Computed values

Ti5Ni4P4 (#87) by r2SCAN meta-GGA -> maximum ρλ over the transport axes 17.7 ×10⁻¹⁶ Ω m²
La4YGa5 (#123) by r2SCAN meta-GGA -> maximum ρλ over the transport axes 43.5 ×10⁻¹⁶ Ω m²
Mg2Zr (#63) by r2SCAN meta-GGA -> maximum ρλ over the transport axes 19.7 ×10⁻¹⁶ Ω m²
La3Au4Ga4 (#71) by r2SCAN meta-GGA -> maximum ρλ over the transport axes 31.3 ×10⁻¹⁶ Ω m²
SrCa5Ag6 (#10) by r2SCAN meta-GGA -> maximum ρλ over the transport axes 11.4 ×10⁻¹⁶ Ω m²
Ca2RhAu3Ge4 (#115) by r2SCAN meta-GGA -> maximum ρλ over the transport axes 24.1 ×10⁻¹⁶ Ω m²
Sc3ZrRu2 (#123) by r2SCAN meta-GGA -> maximum ρλ over the transport axes 19.4 ×10⁻¹⁶ Ω m²
Mo3CrGa2C2 (#156) by r2SCAN meta-GGA -> maximum ρλ over the transport axes 77.2 ×10⁻¹⁶ Ω m², transport spin polarization Pt -14 %
Ca2Pt3Ge2 (#12) by r2SCAN meta-GGA -> maximum ρλ over the transport axes 51.4 ×10⁻¹⁶ Ω m²
SrAs2 (#62) by r2SCAN+rVV10 -> maximum ρλ over the transport axes 579 ×10⁻¹⁶ Ω m²
ScRh3Zn2 (#164) by r2SCAN meta-GGA -> maximum ρλ over the transport axes 11.1 ×10⁻¹⁶ Ω m²
In2BiTe (#63) by r2SCAN+rVV10 -> maximum ρλ over the transport axes 57.8 ×10⁻¹⁶ Ω m²
La4Ag2InAl (#166) by r2SCAN meta-GGA -> maximum ρλ over the transport axes 32.7 ×10⁻¹⁶ Ω m², transport spin polarization Pt -23 %
RhPt3Cu2 (P4/mmm) by r2SCAN meta-GGA -> maximum ρλ over the transport axes 10.8 ×10⁻¹⁶ Ω m², transport spin polarization Pt 15 %
Mg3Pt2Zn4 (P-3m1) by r2SCAN meta-GGA -> maximum ρλ over the transport axes 16.8 ×10⁻¹⁶ Ω m²
La8As4Se3 (#12) by r2SCAN+rVV10 -> maximum ρλ over the transport axes 31.2 ×10⁻¹⁶ Ω m²